Calculated properties

Task: estimate the rev-vdW-DF2 result for SbB$_{3}$N$_{4}$ [Cm].
Answer: density 3.788 g/cm³, mean distance to the nearest neighbour 1.532 Å, lattice constant a 7.578 Å, lattice constant b 2.648 Å, lattice constant c 9.283 Å and β of the conventional cell 98.41 °